Simulation summary

Calculations on Ir$_2$Nb$_5$Ti in P$\bar{4}$m2, #115 with r2SCAN yield a superconducting gap of 0.024 meV, a London penetration depth of 55 nm, a coherence length of 2900 nm, a Sommerfeld coefficient with phonon enhancement of 14 mJ/(K² mol of formula units), a states of both spins at Fermi level of 0.54 per eV per atom and a plasma energy of 4.2 eV.